Q: What does r2SCAN + spin-orbit coupling give for hole-type charge carriers in titanium niobium oxide TiNb$_2$O$_7$ (Cm) (remark: The holes are so heavy that they may hop rather than move in bands, which the calculation assumes)?
A: The Seebeck coefficient at 300 K (doping 1e+18 per cm³) is 782 μV/K, the Seebeck coefficient at 300 K (doping 1e+19 per cm³) is 583 μV/K, the Seebeck coefficient at 300 K (doping 1e+20 per cm³) is 384 μV/K and the Seebeck coefficient at 300 K (doping 1e+21 per cm³) is 177 μV/K.